First-principles data

Calculations on Mg3Ir2RhAl3 (P-62m) with PBEsol+DMFT yield an electronic heat capacity coefficient γ of 9.135 mJ/(mol K²).
Calculations on RuB (P-6m2) (pressure: 6 GPa) with PBEsol+DMFT yield an electronic heat capacity coefficient γ of 1.334 mJ/(mol K²).